According to DFT-r2SCAN, Ra$_5$Sc$_4$O$_{11}$ (I4/mmm, no. 139) has a total spin moment per formula unit of 0.00 μB.
At the PBEsol+SOC level, WCr$_2$PtC (P4/mmm, no. 123) shows a total magnetic moment of 0.00 μB per formula unit.
At the r2SCAN+U level, Sr$_2$FeO$_2$(BO$_3$) (Ima2, no. 46) shows a magnetic moment of 0.00 μB/formula unit.
According to DFT-r2SCAN, SbPO$_4$ (Fddd, no. 70) has a total spin moment of 0.00 μB/formula unit.
According to DFT-r2SCAN, NiRh (C2) has a magnetic moment of 1.6 μB/formula unit.
At the r2SCAN+U level, NiCrO$_4$ (Cmcm, no. 63) shows a magnetic moment of 0.00 μB per formula unit.
According to r2SCAN+rVV10, In3SbAs2 (Cmc21) has a total spin moment of 0.00 μB/formula unit.
According to DFT-PBEsol, Ti$_2$ZnAl (P4/mmm, no. 123) has a magnetic moment per formula unit of 0.00 μB.
According to DFT (LDA), Zr$_3$N (P6$_3$22, no. 182) has a net magnetic moment of 0.00 μB per formula unit.
According to DFT-PBE, MgY$_2$Ni$_2$ (P4/mbm, no. 127) has a total magnetization per formula unit of 0.00 Bohr magnetons.
According to r2SCAN+rVV10, CaVP$_2$Se$_6$ (P$\bar{1}$, no. 2) has a total magnetic moment per formula unit of 0.00 μB.
According to DFT-r2SCAN, TiNb$_2$C$_3$ (P$\bar{3}$m1, no. 164) has a total magnetic moment of 0.00 μB/formula unit.